Calculated properties

ZnAuCd2Ba in #107 (using the BaMg2AuZn cell parameters) was studied in r2SCAN, where its ρλ along the c-axis equals 15.51 10⁻¹⁶ Ω m². PdHf2N in #166 was studied in r2SCAN (remark: doubtful), where its ρλ along the c-axis equals 25.17 10⁻¹⁶ Ω m². Within r2SCAN, InPdO2 in #166 is found to have a ρλ along the c-axis of 490.5 10⁻¹⁶ Ω m². tetragonal CuSrO2 was studied in r2SCAN+D3(BJ)-ATM, where its ρλ along the c-axis equals 2130 10⁻¹⁶ Ω m².